Calculated properties

tetragonal ordered Zr₀.₅Hf₀.₅O₂ [No. 88] by vdW-DF2 => volume of the conventional unit cell (24 atoms) 288.8 Å³
hexagonal KCs₅P₂ [No. 187] by r2SCAN => volume of the conventional unit cell 354.2 Å³, number of formula units Z 1
Lu8CoGe3O20 [P1] by HSEsol => volume of the conventional unit cell 421.8 Å³, number of formula units Z 1
HfZrNi4In2 [P-6m2] by r2SCAN => volume of the conventional unit cell 126.2 Å³, number of atoms in the cell 8, volume per atom 15.77 Å³
monoclinic VCuCs₂O₄ [No. 12] by r2SCAN+U => volume of the conventional unit cell (32 atoms) 720.3 Å³
monoclinic Cr₂NiK₄O₆ [No. 12] by PBE+U => volume of the conventional unit cell (Z = 2) 469.6 Å³, volume per atom 18.06 Å³
trigonal ordered AlSe₀.₇₅S₀.₂₅ [No. 156] by PBE+D3(BJ) => volume of the conventional unit cell 189.6 Å³, number of atoms in the cell 8, volume per atom 23.70 Å³
tetragonal SnGa₃Pd₄Ca₂ [No. 115] by r2SCAN => volume of the conventional unit cell (10 atoms) 196.4 Å³
ScFeC2 [Amm2] by LDA => volume of the conventional unit cell (8 atoms) 79.52 Å³
trigonal ordered AuGaS₀.₅Se₁.₅ [No. 156] by r2SCAN+D4 => volume of the conventional unit cell (8 atoms) 193.7 Å³, volume per atom 24.22 Å³
hexagonal IrMn₃ [No. 194] by LDA => volume of the conventional unit cell 88.21 Å³, number of atoms in the cell 8
Zr4TiSn3O16 [Pmm2] by PBEsol => volume of the conventional unit cell 293.9 Å³, number of formula units Z 1
tetragonal ScAgBa₂O₄ [No. 123] by r2SCAN => volume of the conventional unit cell 142.8 Å³, number of atoms in the cell 8, volume per atom 17.85 Å³
hexagonal TaN (tantalum nitride) [No. 194] by PBEsol => volume of the conventional unit cell 41.86 Å³, number of formula units Z 2, volume per atom 10.46 Å³
orthorhombic Ni₂Pt [No. 63] by PBEsol => volume of the conventional unit cell (12 atoms) 144.8 Å³
monoclinic Sn₄SSeTe₂ [No. 10] by PET-OMat-S (machine-learned potential) => volume of the conventional unit cell 235.8 Å³, number of formula units Z 1
tetragonal Zn₂Ni₂Ca [No. 139] by PET-OMat-S (machine-learned potential) => volume of the conventional unit cell (Z = 2) 166.3 Å³, volume per atom 16.63 Å³
monoclinic MoTaS₂Se₂ [No. 10] by rVV10 => volume of the conventional unit cell 248.7 Å³, number of formula units Z 2
HfZrTi2N4 [P4mm] by PET-MAD-S 1.6 (machine-learned potential) => volume of the conventional unit cell (8 atoms) 86.93 Å³
LiRhIn2 [Fm-3m] by r2SCAN+rVV10 => volume of the conventional unit cell (Z = 4) 266.6 Å³
trigonal ZnHgCdS₃ [No. 156] by PBEsol => volume of the conventional unit cell 138.6 Å³, number of atoms in the cell 6, volume per atom 23.10 Å³
rhombohedral AlPd₆ [No. 148] by PBEsol => volume of the conventional unit cell (hexagonal axes) 301.7 Å³, number of formula units Z 3
Tl7V2O2Cl9 [Pmmm] by r2SCAN+U+rVV10 => volume of the conventional unit cell 467.6 Å³, number of atoms in the cell 20
orthorhombic MoTi₂TaP₄ [No. 25] by LDA => volume of the conventional unit cell (8 atoms) 117.4 Å³, volume per atom 14.67 Å³